At the r²SCAN+rVV10 level, LiKRb₂Te₂ (space group Ibam) shows an energy above hull of 51 meV/atom, a cohesive energy of 2.72 eV/atom, a density of 3.43 g/cm³ and a formation energy with spin-orbit coupling of -1.182 eV/atom.
At the r²SCAN+rVV10 level, PuMnKTe₃ (space group P2₁/m) shows an energy above hull of 10 meV/atom, a cohesive energy of 3.75 eV/atom, a density of 5.66 g/cm³ and a formation energy with spin-orbit coupling of -1.127 eV/atom.
At the r²SCAN+rVV10 level, CuTl₂LiS₂ (space group Ibam) shows an energy above hull of 21 meV/atom, a cohesive energy of 3.41 eV/atom, a density of 7.23 g/cm³ and a formation energy with spin-orbit coupling of -0.596 eV/atom.
According to r²SCAN+U, FeYGe₂O₇ (space group C2/m) has an energy above hull of 24 meV/atom and a density of 4.90 g/cm³.
According to DFT-r2SCAN, PtYLiGe (space group F-43m) has an energy above hull of 80 meV/atom, a cohesive energy of 4.71 eV/atom, a density of 8.78 g/cm³ and a formation energy with spin-orbit coupling of -0.882 eV/atom.
According to r²SCAN+rVV10, LaRbTeBr₂ (space group Cmcm) has an energy above hull of 81 meV/atom, a cohesive energy of 4.09 eV/atom, a density of 4.31 g/cm³ and a formation energy with spin-orbit coupling of -1.979 eV/atom.
At the DFT-r2SCAN level, Pr6N3S4Br (space group Pnma) (remark: 4f levels left out) shows an energy above hull of 0.0 meV/atom and a density of 5.59 g/cm³.
When AuAg3S2 (uytenbogaardtite, R-3c) is measured, the density is 8.45 g/cm³ (calculated from cell, X-ray). At the DFT-r2SCAN level, AuAg₃S₂ (space group I4₁32) shows an energy above hull of 6 meV/atom, a cohesive energy of 3.12 eV/atom, a density of 8.32 g/cm³ and a formation energy with spin-orbit coupling of -0.125 eV/atom.
At the r²SCAN+rVV10 level, C2H5AgN2O5 (space group P21/c) shows an energy above hull of 376 meV/atom, a cohesive energy of 4.15 eV/atom and a density of 3.00 g/cm³.
According to r²SCAN+rVV10, AcPbO₂Cl (space group I4mm) has an energy above hull of 53 meV/atom, a cohesive energy of 5.40 eV/atom, a density of 7.77 g/cm³ and a formation energy with spin-orbit coupling of -2.558 eV/atom.
Experiment gives V2O5 (Pmmn) a cohesive energy of 5.56 eV per atom. Experiment gives V2O5 (rhombic, Pmmn) a density of 3.357 g/cm³ (291 K). At the r²SCAN+rVV10 level, V₂O₅ (space group P2₁/c) shows an energy above hull of 63 meV/atom, a cohesive energy of 5.89 eV/atom and a density of 3.08 g/cm³.
According to DFT-r2SCAN, GaPd₂Ti₂Sb (space group I-42d) has an energy above hull of 8 meV/atom, a cohesive energy of 4.48 eV/atom, a density of 7.46 g/cm³ and a formation energy with spin-orbit coupling of -0.652 eV/atom.
At the r²SCAN+rVV10 level, La4AuO4I3 (space group Amm2) shows an energy above hull of 41 meV/atom, a cohesive energy of 5.93 eV/atom, a density of 6.86 g/cm³ and a formation energy with spin-orbit coupling of -2.873 eV/atom.
Experiment gives Mg3NaSi4O11F (fluor-magnesio-richterite, C2/m) a density of 2.994 g/cm³ (single crystal). According to DFT-r2SCAN, Mg₃NaSi₄O₁₁F (space group C2) has an energy above hull of 0.0 meV/atom, a cohesive energy of 5.92 eV/atom and a density of 2.99 g/cm³.
At the r²SCAN+U+rVV10 level, MnCu₂RbCl₈ (space group P-1) shows an energy above hull of 59 meV/atom and a density of 3.12 g/cm³.
At the DFT-r2SCAN level, Pd₂Cm₂O₇ (space group Fd-3m) shows an energy above hull of 0.0 meV/atom, a cohesive energy of 5.21 eV/atom, a density of 9.84 g/cm³, a net moment of 0.00 μB per formula unit and a formation energy with spin-orbit coupling of -1.960 eV/atom.
At the r²SCAN+U level, W₂CeTlO₈ (space group C2/c) shows an energy above hull of 0.0 meV/atom and a density of 8.18 g/cm³.
According to r²SCAN+rVV10, NaBiSnS3 (space group P21/m) has an energy above hull of 55 meV/atom, a cohesive energy of 3.44 eV/atom, a density of 4.93 g/cm³ and a formation energy with spin-orbit coupling of -0.654 eV/atom.
According to r²SCAN+U, CuMn2(PO4)2 (space group P-1) has an energy above hull of 0.0 meV/atom and a density of 3.93 g/cm³.
According to r²SCAN+U, VLiHP₃O₁₀ (space group P2/c) has an energy above hull of 46 meV/atom and a density of 2.42 g/cm³.
According to r²SCAN+rVV10, TlBiZn2Cl8 (space group R-3) has an energy above hull of 37 meV/atom, a cohesive energy of 2.87 eV/atom, a density of 4.38 g/cm³ and a formation energy with spin-orbit coupling of -1.251 eV/atom.
According to DFT-r2SCAN, Na4Ce3NdS8 (space group R-3m) has an energy above hull of 0.0 meV/atom, a density of 3.82 g/cm³ and a net moment without the 4f moments of Nd of 1 μB per formula unit.
At the r²SCAN+U level, LaFe₄Cm₃O₁₂ (space group Pm) shows an energy above hull of 3 meV/atom, a density of 9.00 g/cm³, a net moment of 7 μB per formula unit and a formation energy with spin-orbit coupling of -2.736 eV/atom.
According to DFT-r2SCAN, AgLi₅Se₃ (space group C2/c) has an energy above hull of 9 meV/atom, a cohesive energy of 3.24 eV/atom and a density of 3.76 g/cm³.